Calculated properties

## GaNb8 (space group #69)
r2SCAN+D3(BJ) results
cell volume V: 627.3 Å³
number of atoms in the cell: 36